Compound  Method  Remark  Calculated insulator gap [eV]
BN<sub>0.78</sub>O<sub>0.33</sub>/Si insulator-semiconductor interface  dielectric-dependent PBE0  a learned potential made the glass; this method failed its lab check  6.172
Al<sub>0.5</sub>Si<sub>0.5</sub>O<sub>1.27</sub>N<sub>0.32</sub>/GaN insulator-semiconductor interface  dielectric-dependent PBE0  a learned potential made the glass  6.89
Al<sub>0.9</sub>Zn<sub>0.1</sub>O<sub>1.24</sub>N<sub>0.14</sub>/4H-SiC insulator-semiconductor interface  dielectric-dependent PBE0  a learned potential made the glass  6.019
ZrN<sub>0.36</sub>O<sub>1.45</sub>/SiGe insulator-semiconductor interface  dielectric-dependent PBE0  a learned potential made the glass; this method failed its lab check  4.139
Sc<sub>0.9</sub>Ca<sub>0.1</sub>O<sub>1.45</sub>/GaN insulator-semiconductor interface  dielectric-dependent PBE0  a learned potential made the glass  6.071
Al<sub>0.7</sub>Y<sub>0.3</sub>O<sub>1.5</sub>/monolayer WSe<sub>2</sub> insulator-semiconductor interface  dielectric-dependent PBE0  a learned potential made the glass; this method failed its lab check  6.578
amorphous Al2Ba2O5 on Ge  dielectric-dependent PBE0  a learned potential made the glass; this method failed its lab check  5.554
amorphous Ta0.8Hf0.2O2.06N0.23 on GaN  dielectric-dependent PBE0  a learned potential made the glass  5.061